- BaPrMn2O5 (P4/mmm): r²SCAN+U (remark: metallic, and in good metals electrons carry most of the heat) B/G 1.78, longitudinal acoustic velocity 6.02 km s⁻¹, shear sound velocity 3.41 km s⁻¹, average sound velocity 3.79 km s⁻¹, Debye temp. 472 K, minimal lattice thermal conductivity (k_min) 1.2 W m⁻¹ K⁻¹
- trigonal BaPtV2O8 (#147): DFT-r2SCAN B/G 1.30, longitudinal acoustic velocity 3.96 km s⁻¹, shear sound velocity 2.44 km s⁻¹, average sound velocity 2.69 km s⁻¹, Debye temp. 329 K, minimal lattice thermal conductivity (k_min) 0.83 W m⁻¹ K⁻¹
- triclinic Mg2FeV3O11 (#2): r²SCAN+U B/G 2.76, longitudinal acoustic velocity 7.28 km s⁻¹, shear sound velocity 3.60 km s⁻¹, average sound velocity 4.04 km s⁻¹, Debye temp. 524 K, minimal lattice thermal conductivity (k_min) 1.5 W m⁻¹ K⁻¹
- triclinic C20H22N2NiO10S2 (#2): r²SCAN+rVV10 B/G 2.04, longitudinal acoustic velocity 4.43 km s⁻¹, shear sound velocity 2.41 km s⁻¹, average sound velocity 2.69 km s⁻¹, Debye temp. 376 K, minimal lattice thermal conductivity (k_min) 1.1 W m⁻¹ K⁻¹
- cubic Fe3Si (#221): DFT-r2SCAN (remark: metallic, and in good metals electrons carry most of the heat) B/G 2.13, longitudinal acoustic velocity 6.28 km s⁻¹, shear sound velocity 3.37 km s⁻¹, average sound velocity 3.77 km s⁻¹, Debye temp. 495 K, minimal lattice thermal conductivity (k_min) 1.4 W m⁻¹ K⁻¹; vs observed: Fe3Si (Fm-3m): Debye temperature 437 K (calorimetric)
- C10H16O2 (Cc): r²SCAN+rVV10 B/G 1.61, longitudinal acoustic velocity 4.44 km s⁻¹, shear sound velocity 2.59 km s⁻¹, average sound velocity 2.87 km s⁻¹, Debye temp. 437 K, minimal lattice thermal conductivity (k_min) 1.4 W m⁻¹ K⁻¹
- monoclinic Y2ScHfAs4 (#10): DFT-r2SCAN (remark: metallic, and in good metals electrons carry most of the heat) B/G 1.47, longitudinal acoustic velocity 5.30 km s⁻¹, shear sound velocity 3.17 km s⁻¹, average sound velocity 3.51 km s⁻¹, Debye temp. 372 K, minimal lattice thermal conductivity (k_min) 0.82 W m⁻¹ K⁻¹
- Ba2CaAl2P4 (C2/m): r²SCAN+rVV10 B/G 1.62, longitudinal acoustic velocity 5.11 km s⁻¹, shear sound velocity 2.97 km s⁻¹, average sound velocity 3.30 km s⁻¹, Debye temp. 337 K, minimal lattice thermal conductivity (k_min) 0.72 W m⁻¹ K⁻¹
- orthorhombic Zr5Rh (#65): DFT-r2SCAN (remark: metallic, and in good metals electrons carry most of the heat) B/G 2.76, longitudinal acoustic velocity 4.60 km s⁻¹, shear sound velocity 2.27 km s⁻¹, average sound velocity 2.55 km s⁻¹, Debye temp. 274 K, minimal lattice thermal conductivity (k_min) 0.66 W m⁻¹ K⁻¹
- cubic ordered Ba0.25Sr0.75Au (#229): DFT-r2SCAN (remark: metallic, and in good metals electrons carry most of the heat) B/G 2.29, longitudinal acoustic velocity 2.77 km s⁻¹, shear sound velocity 1.45 km s⁻¹, average sound velocity 1.62 km s⁻¹, Debye temp. 158 K, minimal lattice thermal conductivity (k_min) 0.34 W m⁻¹ K⁻¹
- tetragonal CuHg2AlS4 (#82): DFT-r2SCAN B/G 2.98, longitudinal acoustic velocity 4.18 km s⁻¹, shear sound velocity 2.01 km s⁻¹, average sound velocity 2.26 km s⁻¹, Debye temp. 241 K, minimal lattice thermal conductivity (k_min) 0.58 W m⁻¹ K⁻¹
- Ti4VN4 (I4/m): DFT-r2SCAN (remark: metallic, and in good metals electrons carry most of the heat) B/G 1.46, longitudinal acoustic velocity 8.99 km s⁻¹, shear sound velocity 5.38 km s⁻¹, average sound velocity 5.95 km s⁻¹, Debye temp. 814 K, minimal lattice thermal conductivity (k_min) 2.3 W m⁻¹ K⁻¹